Task: estimate the DFT (LDA) result for the SnZr$_2$(001) surface (Pnma, #62) (film 18.2 angstroms in thickness) (remark: doubtful: it includes the strain energy of another functional's geometry).
Answer: surface formation energy 2.03 J m⁻²